{"compound": "ZnCo3Sc4", "space_group": "P4/mmm", "method": "r2SCAN meta-GGA", "elastic constant (C11) [GPa]": 178, "elastic constant (C12) [GPa]": 48.6, "elastic constant (C13) [GPa]": 54.3, "elastic constant (C33) [GPa]": 159, "elastic constant (C44) [GPa]": 61.4, "elastic constant (C66) [GPa]": 60.4}
{"compound": "Fe2K2Br7", "space_group": "P-1", "method": "HSE06 hybrid DFT", "sizes of the largest moments within atomic spheres (Fe) [μB]": 3.92, "sizes of the largest moments within atomic spheres (Br) [μB]": 0.15}
{"compound": "elpasolite ScNaCs2F6", "space_group": "Fm-3m", "system": "valence-band holes", "method": "HSE06 + spin-orbit coupling", "remark": "The holes are so heavy that they may hop rather than move in bands, which the calculation assumes", "highest power factor over relaxation time (300 K) [×10¹⁰ W/(m K² s)]": 17, "highest power factor over relaxation time (600 K) [×10¹⁰ W/(m K² s)]": 21, "highest power factor over relaxation time (900 K) [×10¹⁰ W/(m K² s)]": 21}
{"compound": "Ag3PO4", "space_group": "Pmn21", "method": "r2SCAN + spin-orbit coupling", "remark": "The undoped crystal's own electrons and holes change the coefficient by 10 μV/K or more up to 10¹⁹ per cm³ at 600 K and up to 10²⁰ at 900 K, and the second set's often at heavier doping and lower temperature too. Those values, of which some even have their sign reversed, hang on the gap, and on giving electrons and holes the same relaxation time. r2SCAN usually makes a gap too narrow. HSE06 gives these bands a gap of 1.85 eV", "undoped conductivity over relaxation time (a, 600 K) [×10¹⁸ per Ω m s]": 0.022, "undoped conductivity over relaxation time (a, 900 K) [×10¹⁸ per Ω m s]": 0.32, "undoped conductivity over relaxation time (b, 600 K) [×10¹⁸ per Ω m s]": 0.026, "undoped conductivity over relaxation time (b, 900 K) [×10¹⁸ per Ω m s]": 0.36, "undoped conductivity over relaxation time (c, 600 K) [×10¹⁸ per Ω m s]": 0.015, "undoped conductivity over relaxation time (c, 900 K) [×10¹⁸ per Ω m s]": 0.22}
{"compound": "Be2BiRbF8", "space_group": "R32", "method": "r2SCAN meta-GGA", "mean Bader charge (Rb) [e]": 0.93, "mean Bader charge (Bi) [e]": 2.32, "mean Bader charge (Be) [e]": 1.78, "mean Bader charge (F) [e]": -0.85}
{"compound": "KSe", "space_group": "P63/mmc", "method": "optPBE-vdW", "volume [Å³ per atom]": 34.6}
{"compound": "YI3", "space_group": "R-3", "method": "r2SCAN+rVV10", "bulk modulus [GPa]": 12}
{"compound": "ordered Cd0.5Hg0.5Te", "space_group": "P4/mmm", "system": "1/1 superlattice", "method": "r2SCAN meta-GGA", "density [g/cm³]": 8.346, "mean distance to the nearest neighbour [Å]": 3.042, "lattice constant a [Å]": 4.301, "lattice constant c [Å]": 6.110, "mean distance from Cd to its 6 nearest neighbours [Å]": 3.046, "mean distance from Hg to its 6 nearest neighbours [Å]": 3.046}
{"compound": "SnSrS3 (100) surface", "space_group": "Pnma", "system": "S termination above Sr", "method": "r2SCAN meta-GGA", "surface energy [J/m²]": 0.52}
{"compound": "Zr2CS MAX phase", "space_group": "P6_3/mmc", "system": "S 2p3/2 core level", "method": "HSE06 hybrid DFT", "binding energy from the Fermi level [eV]": 162.58}
{"compound": "KErO2", "space_group": "R-3m", "system": "Co on Er's site", "method": "HSE06 hybrid DFT", "remark": "4f levels left out", "transition level above valence band (+2/+1) [eV]": 0.28, "transition level below conduction band (+2/+1) [eV]": 5.36, "transition level above valence band (+1/0) [eV]": 0.69, "transition level below conduction band (+1/0) [eV]": 4.94, "transition level above valence band (0/-1) [eV]": 1.93, "transition level below conduction band (0/-1) [eV]": 3.71}
{"compound": "In2IrMg6", "space_group": "P-62m", "method": "r2SCAN meta-GGA", "calculated band gap with spin-orbit coupling [eV]": 0.00}
{"compound": "Im-3m Fe (110)/P-1 Ca2V2O7 (101)", "method": "r2SCAN+rVV10", "shortest distance across [Å]": 1.93, "interface dipole [eV]": 1.42}
{"compound": "AgIrF5", "space_group": "C2/c", "system": "at 300 K", "method": "r2SCAN meta-GGA", "frequency below which heat is carried in 100 nm grains (50%) [cm-1]": 48, "frequency below which heat is carried in 100 nm grains (90%) [cm-1]": 399}
{"compound": "BaZrAs2O8", "space_group": "P-3", "method": "DFT (PBEsol)", "lowest optical phonon at the zone centre (negative if imaginary) [cm⁻¹]": 34.01, "mean electronic relative permittivity": 3.482, "long-wavelength refractive index (mean over directions)": 1.866, "birefringence (extraordinary less ordinary index)": -0.012}
{"compound": "Sn3Rh6SrAs", "space_group": "P-6m2", "method": "r2SCAN meta-GGA", "nearest neighbours (Rh–As) [Å]": 2.48, "nearest neighbours (Rh–Sn) [Å]": 2.64, "nearest neighbours (Sr–Sn) [Å]": 3.24}